Calculated properties

Within the study of a defect in HSE06 (with r²SCAN+rVV10's lattice and size correction), the point defect Mo_Cd in Cd3Te2Se (Cc) is found to have a depth of the defect donor level from the conduction band edge (HSE06 hybrid functional) of 0.39 eV and a min(E_T − E_V, E_C − E_T) for the deepest defect level in HSE06 of 0.43 eV.